We ran r²SCAN on Ac2O5PtRa (P4/mbm) (at 600 K) and found that its κL along a in a single 100 nm grain is 1.4 W m⁻¹ K⁻¹, its intragrain lattice thermal conductivity along b for a grain size of 100 nm is 1.4 W m⁻¹ K⁻¹ and its κL along c in a single 100 nm grain is 1.4 W m⁻¹ K⁻¹.

We ran r²SCAN on AgGeLa3S7 (P6_3) (at 300 K) and found that its κL along a in a single 100 nm grain is 1.1 W m⁻¹ K⁻¹, its intragrain lattice thermal conductivity along b for a grain size of 100 nm is 1.1 W m⁻¹ K⁻¹ and its κL along c in a single 100 nm grain is 2.5 W m⁻¹ K⁻¹.

We ran r²SCAN on AlDy3NiS7 (P6_3) (at 300 K) and found that its κL along a in a single 100 nm grain is 1.0 W m⁻¹ K⁻¹, its intragrain lattice thermal conductivity along b for a grain size of 100 nm is 1.0 W m⁻¹ K⁻¹ and its κL along c in a single 100 nm grain is 1.7 W m⁻¹ K⁻¹.

When Na2O6SnTe (P2_1/c) (at 300 K) is calculated with r²SCAN, the κL along a in a single 100 nm grain is 4.7 W m⁻¹ K⁻¹, the intragrain lattice thermal conductivity along b for a grain size of 100 nm is 4.5 W m⁻¹ K⁻¹ and the κL along c in a single 100 nm grain is 4.8 W m⁻¹ K⁻¹.

When IrO6Sc3 (R-3) (at 300 K) is calculated with r²SCAN, the κL along a in a single 100 nm grain is 6.9 W m⁻¹ K⁻¹, the intragrain lattice thermal conductivity along b for a grain size of 100 nm is 6.9 W m⁻¹ K⁻¹ and the κL along c in a single 100 nm grain is 6.2 W m⁻¹ K⁻¹.

When GaRhS3 (Pnma) (at 600 K) is calculated with r²SCAN, the κL along a in a single 100 nm grain is 2.3 W m⁻¹ K⁻¹, the intragrain lattice thermal conductivity along b for a grain size of 100 nm is 13 W m⁻¹ K⁻¹ and the κL along c in a single 100 nm grain is 2.8 W m⁻¹ K⁻¹.

We ran r²SCAN on KLiSe (P4/nmm) (at 300 K) and found that its κL along a in a single 100 nm grain is 3.8 W m⁻¹ K⁻¹, its intragrain lattice thermal conductivity along b for a grain size of 100 nm is 3.8 W m⁻¹ K⁻¹ and its κL along c in a single 100 nm grain is 1.8 W m⁻¹ K⁻¹.

We ran r2SCAN+U on NiO4S (Cmcm) (at 600 K) and found that its κL along a in a single 100 nm grain is 5.3 W m⁻¹ K⁻¹, its intragrain lattice thermal conductivity along b for a grain size of 100 nm is 3.5 W m⁻¹ K⁻¹ and its κL along c in a single 100 nm grain is 3.9 W m⁻¹ K⁻¹.

We ran r2SCAN+rVV10 on As2CdSr2 (Cmc2_1) (at 600 K) and found that its κL along a in a single 100 nm grain is 1.1 W m⁻¹ K⁻¹, its intragrain lattice thermal conductivity along b for a grain size of 100 nm is 0.64 W m⁻¹ K⁻¹ and its κL along c in a single 100 nm grain is 0.81 W m⁻¹ K⁻¹.

We ran r²SCAN on ZnAl2SiO6 (C2/c) (at 600 K) and found that its κL along a in a single 100 nm grain is 3.6 W m⁻¹ K⁻¹, its intragrain lattice thermal conductivity along b for a grain size of 100 nm is 1.6 W m⁻¹ K⁻¹ and its κL along c in a single 100 nm grain is 2.4 W m⁻¹ K⁻¹.

When SrMgSbF (P4/nmm) (at 600 K) is calculated with r²SCAN, the κL along a in a single 100 nm grain is 1.6 W m⁻¹ K⁻¹, the intragrain lattice thermal conductivity along b for a grain size of 100 nm is 1.6 W m⁻¹ K⁻¹ and the κL along c in a single 100 nm grain is 0.81 W m⁻¹ K⁻¹.

When ordered Sr0.5Ca0.5F2 (R-3m) (at 300 K) is calculated with r²SCAN, the κL along a in a single 100 nm grain is 4.1 W m⁻¹ K⁻¹, the intragrain lattice thermal conductivity along b for a grain size of 100 nm is 4.1 W m⁻¹ K⁻¹ and the κL along c in a single 100 nm grain is 3.7 W m⁻¹ K⁻¹.